Computed values

formula	symmetry	method	remark	result
RuC4O4	Ibam	r2SCAN+rVV10	elastically unstable	elastic constant (C44) 2.1 GPa; elastic constant (C55) 3.5 GPa; elastic constant (C66) -0.7 GPa
La3Ta2O2N5	I4/mmm	DFT (r2SCAN)	-	elastic constant (C11) 321 GPa; elastic constant (C12) 142 GPa; elastic constant (C13) 140 GPa; elastic constant (C33) 345 GPa; elastic constant (C44) 98.4 GPa; elastic constant (C66) 115 GPa
europium oxysulfate	C2/c	DFT (r2SCAN)	-	elastic constant (C46) -2.9 GPa
HfPtGa₂	Cmcm	DFT (r2SCAN)	-	elastic constant (C11) 249 GPa; elastic constant (C12) 117 GPa; elastic constant (C13) 144 GPa; elastic constant (C22) 289 GPa; elastic constant (C23) 104 GPa; elastic constant (C33) 199 GPa
SrBi5O9	P1	r2SCAN+rVV10	-	elastic constant (C24) -10.3 GPa; elastic constant (C25) 5.5 GPa; elastic constant (C26) -3.1 GPa; elastic constant (C34) -0.6 GPa; elastic constant (C35) 8.1 GPa; elastic constant (C36) -1.9 GPa
Ca₂Ni₂O₅	Pbam	r2SCAN+U	-	elastic constant (C11) 171 GPa; elastic constant (C12) 103 GPa; elastic constant (C13) 85.7 GPa; elastic constant (C22) 146 GPa; elastic constant (C23) 97.9 GPa; elastic constant (C33) 224 GPa
Rb2SbCl3F2	P-1	r2SCAN+rVV10	-	elastic constant (C24) 0.8 GPa; elastic constant (C25) -1.8 GPa; elastic constant (C26) -0.5 GPa; elastic constant (C34) -0.8 GPa; elastic constant (C35) 0.3 GPa; elastic constant (C36) -0.6 GPa
Ti2C	P-3m1	DFT (r2SCAN)	-	elastic constant (C11) 363 GPa; elastic constant (C12) 67.1 GPa; elastic constant (C13) 43.8 GPa; elastic constant (C33) 275 GPa; elastic constant (C44) 16.1 GPa; elastic constant (C14) -36.6 GPa